First-principles data

Imm2 Cu2SnTe3(121) on C2/c Ta2O5(100) by r²SCAN+rVV10 (remark: this method failed a lab check: work of separation) => work of separation 0.43 J/m²
cubic CdS(111)A/GaAs(111)B stack, coincidence cell 3 by r²SCAN+rVV10 => work of separation 1.75 J/m², shortest distance across 2.34 Å, interface dipole -1.05 eV